First-principles data

Mg2Ni2Ta2O9 (P-3c1, trigonal); r2SCAN+U, quasi-harmonic to first order, at constant pressure, with the electrons' part, if any; CP (r²SCAN+U, T = 300 K): 286 J/(mol K)
SrMn2O3 (Cmc21, orthorhombic); r2SCAN+U, quasi-harmonic to first order, at constant pressure, with the electrons' part, if any; CP (r²SCAN+U, T = 300 K): 126.6 J/(mol K)
Ba2NiUO6 (Fm-3m, cubic); r2SCAN+U, quasi-harmonic to first order, at constant pressure, with the electrons' part, if any; CP (r²SCAN+U, T = 300 K): 215 J/(mol K)
CuTi2O5 (C2/c, monoclinic); r2SCAN+U, quasi-harmonic to first order, at constant pressure, with the electrons' part, if any; CP (r²SCAN+U, T = 300 K): 152.0 J/(mol K)
BaMn2O4 (P21/m); r2SCAN+U, quasi-harmonic to first order, at constant pressure, with the electrons' part, if any; CP (r²SCAN+U, T = 300 K): 142.1 J/(mol K)